First-principles data

1. Zr7PS12 (space group R-3): DFT (r2SCAN) E_hull 66 meV atom⁻¹, E_coh 5.64 eV per atom, DOS(EF) 0.28 per eV per atom, bare linear specific-heat coefficient γb 13.0 mJ/(mol K²), mass per unit volume 3.81 g/cm³
2. AgSb2 (space group P-3m1): r²SCAN+rVV10 E_hull 119 meV atom⁻¹, E_coh 2.80 eV per atom, DOS(EF) 0.38 per eV per atom, bare linear specific-heat coefficient γb 2.70 mJ/(mol K²), mass per unit volume 7.72 g/cm³, formation energy with SOC 0.122 eV per atom
3. Np2NiK3O9 (space group P-3m1): r²SCAN+U E_hull 66 meV atom⁻¹, DOS(EF) 0.74 per eV per atom, bare linear specific-heat coefficient γb 26.4 mJ/(mol K²), mass per unit volume 6.27 g/cm³, formation energy with SOC -2.551 eV per atom
4. InRhFeHf (space group F-43m): PBEsol+DMFT γ 2.392 mJ/(mol K²)
5. SnPdNi2 (space group Fm-3m): DFT (r2SCAN) E_hull 87 meV atom⁻¹, E_coh 4.34 eV per atom, DOS(EF) 0.55 per eV per atom, bare linear specific-heat coefficient γb 5.24 mJ/(mol K²), mass per unit volume 10.35 g/cm³, formation energy with SOC -0.175 eV per atom
6. TaRuCoGa (space group P-42m): PBEsol+DMFT γ 12.056 mJ/(mol K²)
7. FeTi2Zr (space group P4/mmm): DFT (r2SCAN) E_hull 75 meV atom⁻¹, E_coh 4.97 eV per atom, DOS(EF) 1.14 per eV per atom, bare linear specific-heat coefficient γb 10.72 mJ/(mol K²), mass per unit volume 6.01 g/cm³
8. TlBa3Br (space group P21/m): r²SCAN+rVV10 vibrational entropy S_vib at T = 50 K 74.0 J/(mol K), vibrational entropy S_vib at T = 100 K 147.5 J/(mol K), vibrational entropy S_vib at T = 200 K 230.0 J/(mol K), vibrational entropy S_vib at T = 298 K 279.0 J/(mol K), vibrational entropy S_vib at T = 600 K 366.0 J/(mol K), vibrational entropy S_vib at T = 1000 K 429.5 J/(mol K)
9. GdLa2O3 (space group P-3m1): r²SCAN, harmonic, at constant volume harmonic vibrational heat capacity at 298 K calculated with r2SCAN 133.8 J/(mol K)
10. AlSc3 (space group Immm): DFT (r2SCAN) E_hull 48 meV atom⁻¹, E_coh 4.17 eV per atom, DOS(EF) 0.85 per eV per atom, bare linear specific-heat coefficient γb 8.00 mJ/(mol K²), mass per unit volume 3.05 g/cm³
11. Mg7Sc (space group I4/mmm): DFT (r2SCAN) E_hull 0.0 meV atom⁻¹, E_coh 2.02 eV per atom, DOS(EF) 0.52 per eV per atom, bare linear specific-heat coefficient γb 9.76 mJ/(mol K²), mass per unit volume 1.96 g/cm³
12. Ta2C (space group Pnma): DFT (r2SCAN) vibrational entropy S_vib at T = 50 K 4.5 J/(mol K), vibrational entropy S_vib at T = 100 K 20.7 J/(mol K), vibrational entropy S_vib at T = 200 K 49.8 J/(mol K), vibrational entropy S_vib at T = 298 K 71.4 J/(mol K), vibrational entropy S_vib at T = 600 K 117.0 J/(mol K), vibrational entropy S_vib at T = 1000 K 153.6 J/(mol K); vs measured: Ta2C (hexagonal, P-3m1): standard entropy = 83.7 J/(mol K) (298 K)
13. melt-quenched amorphous Ge30Te43Se27: r²SCAN+rVV10 (remark: a learned potential made the glass) vibrational contribution to the entropy at 300 K 5.35 k_B per atom, zero-point energy (ZPE) 23.3 meV atom⁻¹
14. In5Ni3Zn2Li5O15 (space group Imm2): harmonic phonons (r²SCAN, with PBEsol+U's Born charges) upper-to-lower edge frequency ratio of the lowest phonon band gap (r2SCAN, 1 if no gap) 1, DFT-r2SCAN zero point energy 57.9 meV atom⁻¹, vib. entropy (298 K, r2SCAN) 609 J/(mol K), harmonic vibrational heat capacity at 298 K calculated with r2SCAN 609 J/(mol K), r2SCAN harmonic volumetric specific heat at 298 K 3.31 MJ/(m³·K)
15. GaLiCs2F6 (space group P-3m1): DFT (r2SCAN) vibrational entropy S_vib at T = 50 K 47 J/(mol K), vibrational entropy S_vib at T = 100 K 114 J/(mol K), vibrational entropy S_vib at T = 200 K 223 J/(mol K), vibrational entropy S_vib at T = 298 K 305 J/(mol K), vibrational entropy S_vib at T = 600 K 466 J/(mol K), vibrational entropy S_vib at T = 1000 K 590 J/(mol K)
16. AuNiSc2 (space group P4/mmm): DFT (r2SCAN) E_hull 16 meV atom⁻¹, E_coh 4.68 eV per atom, DOS(EF) 0.68 per eV per atom, bare linear specific-heat coefficient γb 6.40 mJ/(mol K²), mass per unit volume 8.20 g/cm³, formation energy with SOC -0.668 eV per atom
17. GaZr2Mg (space group P4/mmm): DFT (r2SCAN) E_hull 117 meV atom⁻¹, E_coh 4.26 eV per atom, DOS(EF) 0.84 per eV per atom, bare linear specific-heat coefficient γb 7.88 mJ/(mol K²), mass per unit volume 5.75 g/cm³
18. Rh3HfB (space group Pm-3m): DFT (r2SCAN) vibrational entropy S_vib at T = 50 K 17.0 J/(mol K), vibrational entropy S_vib at T = 100 K 57.0 J/(mol K), vibrational entropy S_vib at T = 200 K 116.5 J/(mol K), vibrational entropy S_vib at T = 298 K 158.0 J/(mol K), vibrational entropy S_vib at T = 600 K 238.0 J/(mol K), vibrational entropy S_vib at T = 1000 K 300.0 J/(mol K)
19. IrY6O12 (space group R-3): DFT (r2SCAN) CV at 50 K 51 J/(mol K), CV at 100 K 152 J/(mol K), CV at 200 K 300 J/(mol K), CV at 298 K 374 J/(mol K), CV at 600 K 445 J/(mol K), CV at 1000 K 464 J/(mol K)
20. SnAuScCa (space group F-43m): DFT (r2SCAN) E_hull 120 meV atom⁻¹, E_coh 3.90 eV per atom, DOS(EF) 0.46 per eV per atom, bare linear specific-heat coefficient γb 4.32 mJ/(mol K²), mass per unit volume 7.17 g/cm³, formation energy with SOC -0.707 eV per atom
21. Cu6Sn5 with Ni substituted for 6 of the 12 Cu atoms and Zn for 2 of the 10 Sn atoms: DFT (r2SCAN) (V_compound − V_elements)/V_elements -6.61 %, formation energy -0.154 eV/atom, energy relative to competing phases 0.024 eV/atom
22. AlCu5Ni6 (space group Immm): DFT (r2SCAN) E_hull 67 meV atom⁻¹, E_coh 4.32 eV per atom, DOS(EF) 0.62 per eV per atom, bare linear specific-heat coefficient γb 17.5 mJ/(mol K²), mass per unit volume 8.77 g/cm³
23. CoNiB2 (space group P21/m): a learned potential, harmonic, on a structure that the potential relaxed and DFT didn't upper edge divided by lower edge of the lowest-frequency gap in the phonon spectrum computed with a machine-learning force field (1 without a gap) 1.43, MLIP zero-point energy E_ZPE 74.4 meV atom⁻¹, vibrational entropy at 298 K from a machine-learning potential 64.4 J/(mol K)
24. ZnAcAsO (space group P4/nmm): r²SCAN, harmonic, at constant volume harmonic vibrational heat capacity at 298 K calculated with r2SCAN 91.6 J/(mol K)
25. TaRuAs (space group Pnma): DFT (r2SCAN) E_hull 84 meV atom⁻¹, E_coh 6.15 eV per atom, DOS(EF) 0.22 per eV per atom, bare linear specific-heat coefficient γb 1.53 mJ/(mol K²), mass per unit volume 13.03 g/cm³, formation energy with SOC -0.435 eV per atom
26. L12 Al3Ti: PBEsol+DMFT γ 5.792 mJ/(mol K²)
27. Ni2Ca2GeSi (space group P4mm): DFT (r2SCAN) E_hull 68 meV atom⁻¹, E_coh 4.24 eV per atom, DOS(EF) 0.67 per eV per atom, bare linear specific-heat coefficient γb 9.42 mJ/(mol K²), mass per unit volume 4.41 g/cm³
28. TaNa3F8 (space group C2/c): DFT (r2SCAN) CV at 50 K 52 J/(mol K), CV at 100 K 121 J/(mol K), CV at 200 K 212 J/(mol K), CV at 298 K 252 J/(mol K), CV at 600 K 286 J/(mol K), CV at 1000 K 294 J/(mol K)
29. Rh3YGe2 (space group Imma): DFT (r2SCAN) E_hull 0.0 meV atom⁻¹, E_coh 5.58 eV per atom, DOS(EF) 0.15 per eV per atom, bare linear specific-heat coefficient γb 2.10 mJ/(mol K²), mass per unit volume 9.00 g/cm³
30. FeRhCaP2 (space group I-4m2): PBEsol+DMFT γ 10.515 mJ/(mol K²)
31. CaTa2Rh3 (space group P4/mmm): DFT (r2SCAN) E_hull 66 meV atom⁻¹, E_coh 6.18 eV per atom, DOS(EF) 0.89 per eV per atom, bare linear specific-heat coefficient γb 12.54 mJ/(mol K²), mass per unit volume 11.1 g/cm³, formation energy with SOC -0.463 eV per atom
32. Sn3AlAu4Sr2 (space group P-4m2): DFT (r2SCAN) E_hull 23 meV atom⁻¹, E_coh 3.67 eV per atom, DOS(EF) 0.37 per eV per atom, bare linear specific-heat coefficient γb 8.8 mJ/(mol K²), mass per unit volume 9.33 g/cm³, formation energy with SOC -0.621 eV per atom